compound, symmetry, system, theory, remark, result, measured
IrBaF6, #166, +3% uniaxial strain along [11-20], r2SCAN, -, unit-cell edge length c 7.224 Å; crystallographic density D_x 6.188 g cm⁻³; mean distance to the closest neighbouring atom 2.052 Å; minimum distance from Ir to its nearest neighbors 1.953 Å; longest center-to-vertex distance in the Ir coordination polyhedron 1.958 Å; average lateral strain -0.793 %, -
SrSi7P10, #1, -, HSE06 with spin–orbit coupling, -, "intrinsic Seebeck coefficient along the direction of highest electrical conductivity at 900 K -552 μV/K; Seebeck coefficient S of the undoped material at 900 K along the axis of second-highest conductivity -629 μV/K; thermopower S at 900 K (undoped, direction of third-highest electrical conductivity) -566 μV/K", -
Pnma NiGe(001) on Pnnm FeAs2(010), -, -, r2SCAN+rVV10, this method failed a lab check: work of separation, separation work 2.41 J/m2, -
SnFe2CdNa4O8, #12, -, r2SCAN, -, bulk modulus K 112 GPa, -
R-3c LaAlO3(01-12) on Fm-3m BaTe(100), -, -, r2SCAN+rVV10, -, shortest film–substrate distance 2.57 Å, -
Cs2SeI6, #225, -, N12, -, bulk modulus K 7 GPa, -
Al6P3AsSb2, P3m1, +0.5% uniaxial strain along [0001], LC-ωPBE, -, computed energy band gap 5.24 eV, -
NaScC2N4, #60, -, r2SCAN shifted to the HSE06 gap, -, energy at which direct absorption first reaches 1 per micrometre 4.54 eV; computed absorption threshold measured from the band-gap energy 0.13 eV; energy at which direct absorption first reaches 10 per micrometre 4.73 eV; α at 589 nm (direct transitions only) 0.00 per μm; maximum theoretical PV efficiency for a 0.5-micrometer-thick absorber (direct absorption only) 0.0 %, -
Cu72Nb28 glass, -, -, r2SCAN, a learned potential made the glass; the alloy has partly unmixed, 300 K resistivity by the Kubo-Greenwood (KG) method 127 uOhm cm, -
Cu3Au-type Mn3Ge, -, "+2% biaxial strain in the (001) plane, other dimensions held", r2SCAN, -, magnetic moment per atom 2.40 μB per atom, "unstrained Mn3Ge (D0_22, I4/mmm): saturation moment per atom = 0.23 μB (298 K, composition Mn3.4Ge)"
W2GeSi3, #123, -, HSE06, -, density of states within about 0.4 eV of the Fermi energy 0.085 states/eV per atom, -
tungstenite (WS2), #194, "vanadium on the W site, in the growth that favours it most", r2SCAN+rVV10 with HSE06 band edges, -, charge-state 0 formation energy (E_F at the VB maximum) 0.30 eV; charge-state -1 formation energy (E_F at the VB maximum) 0.39 eV, -
EuO3H3, #176, -, r2SCAN, -, conduction-band effective mass 29.00 m0, -
V3Fe2CuO12, #2, -, r2SCAN+U shifted to the HSE06 gap, -, refractive index n (λ → ∞) 2.33; optical permittivity ε_opt 5.42; refractive index n (λ = 589 nm) 2.80; long-wavelength Δn 0.316; optical birefringence at 589 nm 1.135; energy at which direct absorption first reaches 1 per micrometre 1.90 eV, -
LuLaO3, #187, -, HSE06, -, mean atomic volume 20.0 Å3/atom, -
Fr3Co2F7, I4/mmm, -, r2SCAN+U, -, spacing between the uppermost valence band and the next one of like spin 0.00 eV, -